First-principles data

NiWO4 (P2/c); Meep, on r2SCAN+U with the gap of HSE06; WGP ER (λ = 248 nm) 23.4 dB; wire-grid transmittance T at λ = 248 nm 42 %